{"formula": "Zr-Ti-Mn-V compound Zr4Ti3Mn5V4", "sg": "I4mm", "xc": "PET-OMat-S (machine-learned potential)", "unit-cell volume (Z = 2) [Å³]": 488.5}
{"formula": "RbNaHgF6 (rubidium sodium mercury fluoride)", "sg": "P312", "xc": "PET-MAD-S 1.6 (machine-learned potential)", "volume of the conventional unit cell [Å³]": 175.1, "number of atoms in the cell": 9, "volume per atom [Å³]": 19.46}